Compound, Symmetry, Functional, Result
BiAuTe, C2/m, r²SCAN+rVV10, unit-cell volume 349.9 Å³; number of formula units Z 4; volume per atom 29.16 Å³
MnCoPtAl, F-43m, MACE-MPA-0 (machine-learned potential), unit-cell volume 215.0 Å³; number of atoms in the cell 16
ThCoSn, Pnma, r2SCAN, unit cell volume (12 atoms) 266.5 Å³
BaGeF6, R-3m, r2SCAN, conventional cell volume (hexagonal axes) 331.7 Å³; number of formula units Z 3
CuCdI3, R-3m, optB86b-vdW, "unit cell volume (hexagonal axes, 30 atoms) 958.8 Å³"
ordered Sn0.5Si0.5O2, Cmmm, PBE, cell volume V 123.9 Å³; number of atoms in the cell 12; volume per atom 10.33 Å³
PtAu, Pmma, EAM (force field), unit cell volume 64.12 Å³; number of atoms in the cell 4; volume per atom 16.03 Å³
MgCo2F8, I422, PBE+U, volume of the conventional unit cell (Z = 2) 360.8 Å³
cubic BAs, -, GFN1-xTB (tight binding), volume of the unit cell 104.4 Å³; number of formula units Z 4
Li6Zr4S11, C2/m, r2SCAN, unit-cell volume (Z = 2) 787.1 Å³
Hf2CuAs4, P-4m2, PBEsol, volume of the conventional unit cell (7 atoms) 124.2 Å³
Hg2Zn5S7, I-4m2, r²SCAN+D4+SOC, unit-cell volume (28 atoms) 586.6 Å³; volume per atom 20.95 Å³